Calculated properties

We ran HSE06 hybrid DFT on MgV4O4(PO4)4 (P-1, No. 2) and found that its magnitude of the largest V magnetic moment within atomic spheres is 0.78 μ_B.
We ran r²SCAN+rVV10 on BaCa2Au4 (Immm, No. 71) and found that its shear modulus of elasticity is 21 GPa and its Young's modulus E is 56 GPa.